Task: estimate the DFT-PBEsol result for AgGaTe₂O₈ in C2/m.
Answer: incompressibility 36 GPa

Task: estimate the DD-RSH-CAM result for interstitial H in Sr4Se3S in R-3m.
Answer: E(+/-) - E_VBM 2.35 eV and E_CBM - E(+/-) 1.43 eV

Task: estimate the DFT-r2SCAN result for zinc-blende SiGe in F-43m.
Answer: atomic volume 21 Å³/atom

Task: estimate the r2SCAN+rVV10 result for palladium antimonide (PdSb₃) in Im3̄.
Answer: DOS(E_F) 0.54 per eV per atom

Q: What does DFT-PBEsol give for intermetallic BaPt₂Cu₂ in I4/mmm?
A: The ΔE_f is -0.2 eV atom⁻¹.

Task: estimate the DFT-r2SCAN result for ordered Mg₁.₅Zn₀.₅In(0 0 1) surface in P4/mmm (In termination above Mg).
Answer: vacuum work function 4.2 eV

Task: estimate the r2SCAN + SOC result for C₁₀H₈N₆Se₂Zn in Cmce.
Answer: SOC-induced valence-band spin splitting 0.00 meV, spin-splitting coefficient α_VB 0.00 eV Å, CB spin splitting 0.00 meV and spin-splitting parameter α of the conduction band 0.00 eV Å

Q: What does r2SCAN+rVV10 give for a film of Pm3̄m ThRh₃(110) on Pnma LaYO₃(100)?
A: The shortest interfacial contact distance is 2.09 angstrom and the interfacial dipole is 0.771 eV.

Q: What does DFT-r2SCAN give for CaFe2O4-type BaHo₂O₄?
A: The incompressibility is 130 GPa.

Q: What does DFT-r2SCAN give for TaNb2MoC4 in Cm?
A: The a-axis length is 10.39 angstrom, the lattice constant b is 3.141 angstrom, the unit cell dimension c is 5.482 angstrom, the density ρ is 9.623 g cm⁻³, the mean nearest-neighbour distance is 2.194 angstrom and the conventional-cell β is 100.0 °.

Task: estimate the DFT-r2SCAN result for gold chromium sulfide (AuCrS₂) in R3̄m.
Answer: hole effective mass m_h* in the (001) plane 0.85 m_0 and m_h* along c 0.49 m_0

Q: What does DFT-r2SCAN give for intermetallic MgIr in Pm3̄m?
A: The atomic volume is 15 Å³/atom.

Task: estimate the r2SCAN shifted to the HSE06 gap result for Na₃Y(BO₃)₂ in P2₁/c.
Answer: principal refractive index at 589 nm (15° from a) 1.61, refractive index along the b axis at 589 nm 1.63 and 589 nm refractive index for polarization 43° off the c-axis 1.64

Task: estimate the DFT-r2SCAN result for ordered Hf₀.₅Ti₀.₅Zn in P4/mmm.
Answer: Hf 5d projected DOS at the Fermi level (states/eV per Hf atom) 0.61, Ti 3d projected DOS at the Fermi level (states/eV per Ti atom) 0.76 and Zn 3d projected DOS at the Fermi level (states/eV per Zn atom) 0.011

Q: What does r2SCAN+D3(BJ)+SOC give for CsAgCl2 in P4/nmm?
A: The ΔE_f is -1.5 eV atom⁻¹.

Task: estimate the AM05 result for intermetallic YScCd in I4mm.
Answer: calculated E_gap 0.0 eV